Simulation summary

With DFT-PBE, we obtain for ScAuGe [P63mc] (+1% equibiaxial strain in (0001), other strain components zero) (remark: doubtful) a mean density of states in a window of roughly ±0.2 eV centred on E_F of 0.183 states/eV per atom.

With revPBE, we obtain for W2MoC3 [P-6m2] a mean density of states in a window of roughly ±0.2 eV centred on E_F of 0.175 states/eV per atom.

Calculations on Al2Ge [I4/mcm] with DFT-PBEsol yield a mean density of states in a window of roughly ±0.2 eV centred on E_F of 0.387 states/eV per atom, a polarization-averaged intraband plasma energy of 8.604 eV, an unscreened plasma energy in the basal plane of 8.358 eV, a c-axis Drude plasma frequency of 9.075 eV, an orientation-averaged ρλ product of 7.834 10⁻¹⁶ Ω m² and a ρλ figure of merit for basal-plane transport of 8.304 10⁻¹⁶ Ω m².

Calculations on hexagonal close-packed Zn with PW91 (remark: doubtful) yield a mean density of states in a window of roughly ±0.2 eV centred on E_F of 0.175 states/eV per atom.

Calculations on α-Sn (under an applied pressure of 0.5 GPa) with PBE+D3(BJ) yield a mean density of states in a window of roughly ±0.2 eV centred on E_F of 0.058 states/eV per atom.

Calculations on TiTaCN [P4/mmm] with DFT-r2SCAN yield a mean density of states in a window of roughly ±0.2 eV centred on E_F of 0.327 states/eV per atom, a mean Fermi velocity ⟨v_F⟩ of 8.346 10⁵ m/s, a polarization-averaged intraband plasma energy of 7.806 eV, an unscreened plasma energy in the basal plane of 7.866 eV, a c-axis Drude plasma frequency of 7.684 eV and an orientation-averaged ρλ product of 7.021 10⁻¹⁶ Ω m².

With DFT (LDA), we obtain for Ni5Zn4Ga [P4/m] (-3.6% [001] uniaxial strain, lateral dimensions fixed) a mean density of states in a window of roughly ±0.2 eV centred on E_F of 0.450 states/eV per atom.

Calculations on Ti2NbCN2 [I4mm] (with the lattice vectors of Ti2VCN2) with r2SCAN+SOC yield a mean density of states in a window of roughly ±0.2 eV centred on E_F of 0.283 states/eV per atom.

With DFT-PBE, we obtain for TiTaCu2 [Fm-3m] (with the lattice vectors of TiTaMo2) a mean density of states in a window of roughly ±0.2 eV centred on E_F of 1.260 states/eV per atom and a mean Fermi velocity ⟨v_F⟩ of 1.888 10⁵ m/s.

Calculations on rock-salt ScAs [Fm-3m] with DFT-PBEsol yield a mean density of states in a window of roughly ±0.2 eV centred on E_F of 0.139 states/eV per atom, an isotropic shear modulus μ (Hill approximation) of 57.04 GPa, a VRH Young's modulus of 142.1 GPa, an elastic stiffness constant C11 of 214.8 GPa, an elastic stiffness constant C12 of 32.16 GPa and an elastic stiffness constant C44 of 41.23 GPa.

With DFT-PBEsol, we obtain for Ga4As3Sb [P3m1] (on the lattice of Al4As3Sb) a mean density of states in a window of roughly ±0.2 eV centred on E_F of 0.028 states/eV per atom.

With DFT-r2SCAN, we obtain for β′-AuZn a mean density of states in a window of roughly ±0.2 eV centred on E_F of 0.228 states/eV per atom, a mean Fermi velocity ⟨v_F⟩ of 15.26 10⁵ m/s, a polarization-averaged intraband plasma energy of 9.643 eV and an orientation-averaged ρλ product of 8.311 10⁻¹⁶ Ω m².

Calculations on rutile RuO2 with DFT (LDA) yield a mean density of states in a window of roughly ±0.2 eV centred on E_F of 0.561 states/eV per atom.

With DFT-PBEsol, we obtain for Na2PdH2 [I4/mmm] a mean density of states in a window of roughly ±0.2 eV centred on E_F of 0.086 states/eV per atom, a polarization-averaged intraband plasma energy of 2.507 eV, an unscreened plasma energy in the basal plane of 3.023 eV, a c-axis Drude plasma frequency of 0.755 eV, an orientation-averaged ρλ product of 51.34 10⁻¹⁶ Ω m² and a ρλ figure of merit for basal-plane transport of 35.30 10⁻¹⁶ Ω m².

Calculations on MoTi2N3 [I4/mmm] (with the lattice vectors of ZrTi2N3) with LDA (VWN) yield a mean density of states in a window of roughly ±0.2 eV centred on E_F of 0.566 states/eV per atom.

With DFT (LDA), we obtain for TiTaC2 [P4/mmm] a mean density of states in a window of roughly ±0.2 eV centred on E_F of 0.296 states/eV per atom and a mean Fermi velocity ⟨v_F⟩ of 6.937 10⁵ m/s.